DFT results

[DFT-r2SCAN] AgPd₆Ni₂ (P-6m2, No. 187): atomic volume = 15 Å³ per atom
[DFT-r2SCAN] ScGdSi (I4/mmm, No. 139): calculated E_gap = 0.0 eV
[DFT-r2SCAN] In₂GeTe (I-42d, No. 122): density = 5.45 g/cc, E_hull (compound itself excluded from the hull) = -9 meV/atom, cohesion energy = 2.99 eV/atom
[DFT-r2SCAN] CF-type Al₂CaO₄: u_rms(O) along a at 298 K = 0.061 Å, square root of the b-axis mean-square displacement of O at 298 K = 0.059 Å, root-mean-square displacement of oxygen along the c axis at 298 K = 0.061 Å
[DFT-r2SCAN] Al₃In₂P₄As (R3m, No. 160): atomic volume = 23 Å³ per atom
[r2SCAN+rVV10 with HSE06 band edges] SnAl₄Se₇ (Pc, No. 7), Fe_{Al}, site 2a at 0.5 0.07 0.0 (remark: further charges may be stable): spectral width of the emission at room temperature (e⁻ capture, initial q = 0) = 0.34 eV
[DFT-r2SCAN] LaAgGa (Pmma): D(E_F) = 0.64 per eV per atom
[DFT-r2SCAN] IrCaSi (P4/nmm, No. 129): electric field gradient V_zz at Ca = -1.14 ×10²¹ V/m², η_Q(Ca) = 0.00, Ca NQCC (absolute value) = 1.12 MHz, highest nuclear quadrupole resonance frequency of calcium = 0.240 MHz, electric field gradient V_zz at Si = -0.49 ×10²¹ V/m², η_Q(Si) = 0.00
[DFT-r2SCAN] AlPt₂Ti₂Sb (I-42d, No. 122): lowest Γ-point phonon frequency excluding acoustic modes (imaginary reported as negative) = 97.27 cm⁻¹, κ_l,avg (300 K) = 15.09 W/(m·K), κ_L (⊥ c, 300 K) = 15.42 W/(m·K), κ_ph ∥ c at room temperature = 14.41 W/(m·K), isotropic average of the lattice thermal conductivity tensor at room temperature in the absence of isotopic disorder = 15.24 W/(m·K)
[DFT-r2SCAN] LaRuPN (P4/nmm): nearest-neighbour bond length d(P–N) = 1.70 Å, nearest-neighbour bond length d(Ru–P) = 2.32 Å, nearest-neighbour bond length d(La–N) = 2.46 Å
[r2SCAN+rVV10 with HSE06 band edges] ZrSiO₄ (100) (I4₁/amd)/SrIn₂O₄ (100) (Pnma): valence band step from SrIn₂O₄ to ZrSiO₄ = -0.63 eV, conduction band step from SrIn₂O₄ to ZrSiO₄ = 2.38 eV
[DFT-r2SCAN] In₅Co₂Mg (P4₂/m, No. 84): stiffness matrix element C11 = 150 GPa, stiffness matrix element C12 = 42.4 GPa, stiffness matrix element C13 = 60.7 GPa, stiffness matrix element C33 = 110 GPa, stiffness matrix element C44 = 62.7 GPa, stiffness matrix element C66 = 50.1 GPa
[r2SCAN with spin–orbit coupling] glaserite-type K₃NaSe₂O₈ (P-3m1, No. 164), hole carriers (remark: The holes are so heavy that they may hop rather than move in bands, which the calculation assumes): S (300 K, doping 1e+18 cm⁻³) = 818 uV/K, S (300 K, doping 1e+19 cm⁻³) = 620 uV/K, S (300 K, doping 1e+20 cm⁻³) = 422 uV/K, S (300 K, doping 1e+21 cm⁻³) = 224 uV/K
[SCAN] PtCo₂ (P-3m1, No. 164), Cu_{Pt}, 25% Cu: near-Fermi-level density of states (DOS, window half-width ≈ 0.4 eV) = 0.833 states/eV per atom, near-E_F spin polarization = -60.46 %, net μ_spin per cell = 15.36 μB, maximum spin magnetic moment on a single atom = 1.941 μB
[r2SCAN+rVV10] K2BiInS4 (P2/m): calculated E_gap = 1.7 eV
[DFT-r2SCAN] defect chalcopyrite Ga₂HgS₄ (I-4, No. 82): density = 4.85 g/cc, E_hull (compound itself excluded from the hull) = -28 meV/atom, cohesion energy = 3.24 eV/atom [expt.: density 5 g/cm³ (defect chalcopyrite)]
[r2SCAN+rVV10] ordered GeSe₀.₅Te₀.₅ (Pmn2₁, No. 31): calculated minimum direct energy gap = 0.740 eV
[r2SCAN+SOC] orthorhombic NiGe, +0.8% biaxial strain in the (010) plane: near-Fermi-level density of states (DOS, window half-width ≈ 0.2 eV) = 0.313 states/eV per atom, strain energy per atom = 0.749 meV/atom, mean in-plane stress σ_∥ (positive = tensile) = 1.098 GPa
[DFT-r2SCAN] Cs3NaBe2F8 (P-3m1): average QTAIM atomic volume of Cs = 33.2 Å^3, average QTAIM atomic volume of Na = 8.4 Å^3, average QTAIM atomic volume of Be = 1.3 Å^3, average QTAIM atomic volume of F = 16.1 Å^3
[DFT-r2SCAN] ordered Mg₀.₇₅Zn₀.₂₅Al₃ (P4/mmm, No. 123): nearest-neighbour spacing d(Al–Al) = 2.82 Å, nearest-neighbour bond length d(Zn–Al) = 2.82 Å, nearest-neighbour bond length d(Mg–Al) = 2.88 Å
[DFT-r2SCAN] Mg₃B₂O₆ (R-3c, No. 167): density-of-states mass of conduction electrons = 0.46 m_0, effective density of states in the conduction band at room temperature = 7.9e+18 per cm³, CB1–CB2 separation = 1.91 eV, m_h* = 1.5 m_0, m*_DOS,h = 3.1 m_0, 300 K effective density of valence-band states N_V = 1.4e+20 per cm³
[DFT-r2SCAN] TiYGe (I4/mmm, No. 139): L* value = 75, CIELAB a* = -1, yellowness (b*) = 6, C* = 6
[DFT-r2SCAN] PdNi₂MnN (P4/mmm, No. 123) (remark: metallic, and in good metals electrons carry most of the heat): Pugh's ratio B/G = 2.41, speed of longitudinal sound waves = 5.95 km/s, transverse sound velocity = 3.08 km/s, average sound velocity = 3.44 km/s, θ_D = 457 K, minimum lattice thermal conductivity = 1.3 W/(m·K)
[PBEsol+DMFT at 600 K with a fixed double counting, paramagnetic] Co₄Fe₅Ge (C2/m, No. 12): band gap of the paramagnetic state from DMFT = 0.0 eV, highest DMFT-calculated instantaneous local moment along the quantization axis = 2.70 μB, largest PM-state long-lived site magnetic moment along one axis calculated with DMFT = 2.46 μB